Computed values

Formula  Space group  Functional  Unit cell volume (20 atoms) [Å³]
monoclinic ordered Sn0.5Si0.5C4  Cm, #8  DFT (PBE)  167.8